DFT results

crystal & symmetry & method & remark & result \\
\hline
zirconium monoarsenide & R3m & DFT (r2SCAN) & - & absorption cross section per particle volume (C_abs/V) for a small sphere immersed in water, 400 to 700 nm 13 μm²/μm³; absorption cross section per particle volume (C_abs/V) for a small sphere immersed in water, 700 to 1350 nm 5.3 μm²/μm³ \\
GaAlSb2 & I-42d & DFT-LDA & without LO-TO splitting & maximum zone-center phonon frequency (no LO-TO splitting) 320 cm-1 \\
Sn2Ti5Zr & Pmm2 & DFT (r2SCAN) & - & density 6.291 g cm⁻³; average distance from each atom to its closest neighbor 2.863 angstrom; a-axis length 4.801 angstrom; unit-cell edge length b 5.805 angstrom; c 5.380 angstrom; average nearest-neighbor distance around Ti (CN = 12) 2.982 angstrom \\
La6P2SbAs3 & Cm & PET-OMat-S (machine-learned potential) & - & bulk modulus B_0 63 GPa \\